Simulation summary

monoclinic Ga3In2N8Y3 [P2/m]
functional: DFT (PBEsol)
remark: doubtful
hole effective mass m_h* harmonically averaged over directions: 0.807 m_0

orthorhombic AsBaCaMgP [Cmc2_1], point defect C_P
functional: r²SCAN+rVV10 with HSE06 band edges
ZPL energy for electron capture by the 0 charge state: 0.67 eV
reorganisation energy λ for electron capture by a centre of charge 0: 0.33 eV
⟨ħω⟩ (e⁻ capture, initial q = 0): 24 meV
S (Huang–Rhys, lower bound) for e⁻ capture at q = 0: 13.6
classical barrier for nonradiative electron capture in the 0 charge state: 0.08 eV
luminescence band maximum for radiative capture of an electron by the defect with charge 0: 0.34 eV

rhombohedral cesium manganese chloride [R-3m], absolute temperature 300 K
functional: r²SCAN+U+rVV10
50% quantile of the κ_L-weighted phonon frequency distribution: 31 1/cm
90% quantile of the κ_L-weighted phonon frequency distribution: 153 1/cm

tetragonal FK5La4O16Si4 [I-4], conduction electrons
functional: r²SCAN with spin–orbit coupling
remark: The electrons are so heavy that they may hop rather than move in bands, which the calculation assumes
Seebeck coefficient α for a doping density of 1e+18/cm³ at 600 K: -860 uV/K
Seebeck coefficient α for a doping density of 1e+19/cm³ at 600 K: -662 uV/K
Seebeck coefficient α for a doping density of 1e+20/cm³ at 600 K: -463 uV/K
Seebeck coefficient α for a doping density of 1e+21/cm³ at 600 K: -264 uV/K

MoSi [P213]
functional: r²SCAN with the coupling to phonons
γ (r2SCAN, with SOC correction if any): 5.84 mJ/(mol K²)

orthorhombic Ca5Pd6Sn [Immm]
functional: DFT (r2SCAN)
Drude plasma energy ħΩ_p: 3.70 eV
Fermi velocity v_F (rms): 5.42 ×10⁵ m/s
electrical resistivity times electron MFP: 21.3 ×10⁻¹⁶ Ω m²
minimum plasma frequency: 3.26 eV
maximum plasma frequency: 3.97 eV
figure of merit ρλ along the optimal transport axis: 18.3 ×10⁻¹⁶ Ω m²

Li2Tl2GeTe4 [Ibam], (010) surface
functional: r²SCAN+rVV10
surface ionisation energy: 5.42 eV

tetragonal CrGaO6Te [P4_2nm]
functional: r²SCAN+U
remark: without LO-TO splitting
highest optical phonon frequency at Γ: 792 1/cm

C12H9AgN4O3 [P-1]
functional: r²SCAN+rVV10
electron effective mass along an axis tilted 20 degrees from [101]: 6.5 m_0
electron effective mass m* along a direction tilted 19° from the reciprocal axis b*: 9.4 m_0
electron effective mass along an axis tilted 11 degrees from [10−1]: 36 m_0

monoclinic CmO(OH) [P2_1/m]
functional: DFT (r2SCAN)
electron m* (∥ b): 0.39 m_0
electron effective mass along an axis tilted 15 degrees from [10−1]: 0.49 m_0
electron effective mass along an axis tilted 6 degrees from [101]: 0.53 m_0

monoclinic F5PuZn [C2/c]
functional: hybrid DFT (HSE06)
calculated E_g^dir: 3.89 eV

interface between Au(111) and corundum-type Ga2O3(01−12)
functional: r²SCAN+rVV10
remark: this method failed a lab check: a work of adhesion's change between two substrates
Young contact angle θ_Y: 95.3 degrees